DFT results

Formula; Symmetry; Theory; Unit-cell volume [Å³]; Number of formula units Z
tetragonal Ni₂PdRuSi₈; P4/mmm; PET-OMat-S (machine-learned potential); 173.0; 1